DFT results

Task: estimate the r2SCAN result for SmTaO4 (space group P2/c).
Answer: mean screening shift of the O 1s core level 1.55 eV

Q: What does r2SCAN+U+rVV10 give for PdWF8 (space group Cmcm)?
A: The calculated density is 4.90 g/cm^3.

Q: What does PBEsol give for InGaN2 (space group R3m) ([0001] axis strained uniaxially by +2.4%)?
A: The lattice parameter a is 3.332 Å, the lattice parameter c is 16.94 Å, the calculated density is 6.499 g/cm^3, the average nearest-neighbor distance ⟨d_NN⟩ is 2.005 Å, the minimum first-shell coordination distance d_min of In is 2.116 Å and the largest In–ligand distance in the first coordination shell is 2.195 Å.

Q: What does r2SCAN give for PdPtAu (space group P4/nmm)?
A: The calculated density is 17.39 g/cm^3, the cohesive energy (E_coh) is 4.46 eV/atom and the density of states at the Fermi level is 1.00 per eV per atom.

Q: What does r2SCAN give for Ta3NbC2 (space group P3m1)?
A: The ΔE_f is -0.70 eV/atom.

Q: What does r2SCAN give for Ti3Ni2 (space group P-3m1)?
A: The net magnetic moment μ is 0.52 μB/atom.

Q: What does PBE+D3 give for BaCuO2 (space group Cmcm)?
A: The largest atom-resolved magnetic moment is 0.50 μB, the spontaneous magnetization is 0.00 T and the energy of the lowest non-ferromagnetic order relative to the ferromagnetic state is -11 meV per magnetic atom.

Q: What does VASP (PBEsol with hybrid band edges) give for zinc-doped GaSb with a dopant concentration of 10^18.2 cm⁻³, annealed at 350 °C after growth at 400 °C, an anion share of 0.4 and a hydrogen partial pressure of 10^−3 bar?
A: The log10 of the p-type carrier density in 1/cm³ is 18.20, the compensating charge density (log10 of the value in cm⁻³) is 12.85, the solid solubility as log10(atoms/cm³) is 19.90 and the dopant chemical potential relative to saturation is -0.514 eV.